Calculated properties

bronze-phase TiO$_{2}$, chlorine-on-oxygen substitution (Cl$_{\mathrm{O}}$), Wyckoff 4i, at 0.13 0 0.5 in direct coordinates by r2SCAN with HSE06 band edges (remark: further charges may be stable) -> trap level E$_{t}$ − E$_{v}$ (1+/0) 3.93 eV, trap depth E$_{c}$ − E$_{t}$ (1+/0) 0.45 eV
AuSiAs (space group R3m, No. 160) by r²SCAN -> energy above the convex hull 74 meV/atom, cohesive energy 3.76 eV per atom, mass density 7.33 g/cm³, formation enthalpy with spin-orbit coupling -0.090 eV per atom
PbFCl-type ZrOS by HSE06 + spin-orbit coupling -> a-axis Seebeck coefficient α$_{a}$ (undoped, T = 900 K) -246 μV K⁻¹, S$_{c}$ (undoped, 900 K) -247 μV K⁻¹
La$_{2}$Ir$_{2}$Pt$_{2}$P$_{3}$ (space group I$\bar{4}$m2, No. 119) by r²SCAN -> ħω_p (intraband, unscreened) 2.65 eV, minimum Drude plasma frequency over polarization directions 1.96 eV, position of the lowest plasmon resonance 16.31 eV, opaque-surface solar absorptance α$_{sol}$ 54 %, T$_{vis}$ of a 10 nm film 33 %, width of the photon-energy range with hyperbolic dispersion 0.00 eV